Simulation summary

## Fe2MgF6 in Cmmm, orthorhombic
r²SCAN+U results
formation enthalpy: -2.97 eV/atom

## vanadia in R-3m, rhombohedral
r2SCAN results
formation enthalpy: -2.43 eV/atom
measured: V2O5 (orthorhombic, Pmmn): formation enthalpy = -1551 kJ/mol (298 K)

## Pa3Pt2Cd4 in P-62m
r2SCAN results
formation enthalpy: -0.40 eV/atom

## manganotapiolite (manganese tantalate)
r²SCAN+rVV10 results
formation enthalpy: -2.93 eV/atom

## TiSc2B6 in R-3m, rhombohedral
PBEsol results
formation enthalpy: -0.95 eV/atom

## Rh2SrH6 in Fd-3m, cubic
r2SCAN results
formation enthalpy: -0.40 eV/atom

## Ba4Fe2O7 in P4/mmm
r²SCAN+U results
formation enthalpy: -2.52 eV/atom

## Pt3Sr6Na20 in P-3, trigonal
PBEsol results
formation enthalpy: -0.16 eV/atom

## ordered CoTe1.5S7.5 in R3, rhombohedral
PBE results
formation enthalpy: -0.06 eV/atom

## As2Os2O7 in Fd-3m
r2SCAN results
formation enthalpy: -0.86 eV/atom

## Sn2SeI2 in P-3m1, trigonal
r²SCAN+rVV10 results
formation enthalpy: -0.48 eV/atom

## SnZrS4 in C2/m, monoclinic, 2D slab, 1-layer slab
MACE-MPA-0 (machine-learned potential) results
remark: doubtful: it includes the strain energy of another functional's geometry
formation enthalpy: -0.90 eV/atom